## orthorhombic Cs2PbSe2 (space group No. 72)
r²SCAN results
magnetic moment: 0.00 μB/formula unit

## rhombohedral Co3RhO8 (space group No. 166)
r²SCAN+D3(BJ) results
remark: doubtful; another spin order may be lower
magnetic moment: 0.72 μB/formula unit

## rhombohedral YBi3O6 (space group No. 146)
SCAN results
magnetic moment: 0.00 μB/formula unit

## tetragonal GeTa4O12 (space group No. 82)
r²SCAN results
magnetic moment: 0.00 μB/formula unit

## FeSi-type manganese silicide
PBE results
magnetic moment: 0.99 μB/formula unit

## L12 CoPt3
revPBE+D3 results
remark: in its own antiferromagnetic order
magnetic moment: 0.00 μB/formula unit

## rhombohedral CoGaV3Se8 (space group No. 160)
r²SCAN results
magnetic moment: 0.00 μB/formula unit

## rhombohedral CaMnSi2O6 (space group No. 148)
PBEsol+U results
remark: another spin order may be lower
magnetic moment: 5.0 μB/formula unit

## tetragonal YMnCoGe2 (space group No. 119)
r²SCAN results
remark: other calculations of this phase find no net moment
magnetic moment: 3.58 μB/formula unit

## MnBe2P2 (space group P42/nmc)
r²SCAN results
magnetic moment: 0.00 μB/formula unit

## Hf2Sn (space group Pnma)
r²SCAN results
magnetic moment: 0.00 μB/formula unit

## orthorhombic SrGa2S4 (strontium gallium sulfide) (space group No. 70)
HSE06 results
magnetic moment: 0.00 μB/formula unit